crystal; space group; theory; result
1T-hafnium diselenide; P-3m1; DFT-LDA; "unit cell volume (Z = 1) 69.81 Å³; volume per atom 23.27 Å³"
AsCdCl2GeInSe; P-3m1; r²SCAN; unit cell volume (Z = 2) 384.6 Å³
HfN6Zr5; P-6m2; r²SCAN+SOC; "unit cell volume 143.8 Å³; number of formula units Z 1"
ilmenite nickel titanium oxide; -; GGA-PBEsol; unit cell volume (hexagonal axes, 30 atoms) 294.0 Å³